Simulation summary

At the r2SCAN meta-GGA level, the (101) surface plane of YAg2Si2 in I4/mmm, No. 139 (top layer a half layer of Y, then Ag) shows a γ_surf of 1.4 J m⁻².
At the r2SCAN meta-GGA level, the (102) surface plane of Sc2NiCu in P4/mmm, No. 123 (no spin) shows a γ_surf of 1.4 J m⁻².
According to r2SCAN meta-GGA, the (201) surface plane of RuBe3 in Pmma, No. 51 (remark: may be polar) has a γ_surf of 2.8 J m⁻².
According to HISS, the (11-20) surface plane of Sc2ZrO in P63/mmc, No. 194 (4.7 Å film) (remark: doubtful: it includes the strain energy of another functional's geometry) has a γ_surf of 1.5 J m⁻².
At the r2SCAN meta-GGA level, the (100) surface plane of Mn6Ni16As7 in Fm-3m, No. 225 shows a γ_surf of 1.6 J m⁻².
According to r2SCAN meta-GGA, the (331) surface plane of ScZrOs2 in Fm-3m, No. 225 has a γ_surf of 2.7 J m⁻².
According to r2SCAN meta-GGA, the (10-14) surface plane of ScInO3 in R-3, No. 148 has a γ_surf of 1.5 J m⁻².
According to r2SCAN meta-GGA, the (011) surface plane of Ni6Ga3GeAs2 in Pmn21, No. 31 (no spin) has a γ_surf of 1.5 J m⁻².
At the DFT-LDA level, the (101) surface plane of Mg2Pd in I4/mcm, No. 140 (10.5 Å film) (remark: doubtful: it includes the strain energy of another functional's geometry) shows a γ_surf of 1.2 J m⁻².
At the r2SCAN meta-GGA level, the (110) surface plane of D03 LaMg3 (top layer LaMg3, then LaMg3) shows a γ_surf of 0.9 J m⁻².
According to HSEsol, the (110) surface of CrTiCN in P4mm (10.4 Å film) (remark: doubtful: it includes the strain energy of another functional's geometry) has a γ_surf of 1.9 J m⁻².
At the r2SCAN meta-GGA level, the (210) surface plane of TiPdPb in F-43m, No. 216 shows a γ_surf of 1.4 J m⁻².
According to r²SCAN+rVV10, the (0001) surface of SbSiSe3 in R-3 (ending in 3 Se over Si) has a γ_surf of 0.1 J m⁻².
According to r2SCAN meta-GGA, the (001) surface plane of Ca3Al2N4 in P21/c, No. 14 (top layer N, then Ca) has a γ_surf of 1.5 J m⁻².
According to r2SCAN meta-GGA, the (111) surface of Mn3Rh in Pm-3m (8.2 Å film) (remark: doubtful: it includes the strain energy of another functional's geometry) has a γ_surf of 2.4 J m⁻².
At the r2SCAN meta-GGA level, the (001) surface plane of Zr3RuO in Cmcm, No. 63 (top layer a half layer of O, then Zr) shows a γ_surf of 1.7 J m⁻².